Computed values

Task: estimate the rev-vdW-DF2 result for TaNiGe2 (I4/mmm).
Answer: unit cell volume (Z = 2) 119.0 Å³

Q: What does rev-vdW-DF2 give for ZnIn4P4S (No. 160)?
A: The volume of the unit cell (hexagonal axes) is 760.3 Å³, the number of formula units Z is 3 and the volume per atom is 25.34 Å³.

Q: What does BEEF-vdW give for Ba4PO (No. 10)?
A: The cell volume V is 248.9 Å³, the number of formula units Z is 1 and the volume per atom is 41.48 Å³.

Q: What does PBE give for TbOs2Si2 (No. 139)?
A: The cell volume (10 atoms) is 169.2 Å³.

Q: What does r2SCAN give for LaHfN2 (No. 166)?
A: The unit cell volume (hexagonal axes, 12 atoms) is 171.7 Å³.

Task: estimate the r²SCAN+U result for β-NiUO4.
Answer: volume of the unit cell 290.2 Å³ and number of formula units Z 4

Task: estimate the PBEsol result for Co2AuCu3Sn6 (No. 149).
Answer: cell volume V 219.2 Å³ and number of formula units Z 1

Task: estimate the SevenNet-0 (machine-learned potential) result for MgMnSi (No. 129) (remark: doubtful: it relaxed to a cell whose proportions differ from the given one's by over 8%).
Answer: volume of the unit cell (6 atoms) 92.27 Å³

Q: What does r²SCAN+rVV10 give for AlVO3 (No. 221)?
A: The unit-cell volume (5 atoms) is 46.11 Å³.

Task: estimate the PBEsol result for cubic sodium niobate.
Answer: volume of the unit cell (Z = 1) 61.27 Å³

Q: What does PBE+D3(BJ) give for tetragonal bismuth oxyiodide?
A: The unit cell volume is 145.7 Å³ and the number of atoms in the cell is 6.

Q: What does MS1 give for NiCu4Sn (No. 216)?
A: The volume of the conventional unit cell is 307.2 Å³ and the number of formula units Z is 4.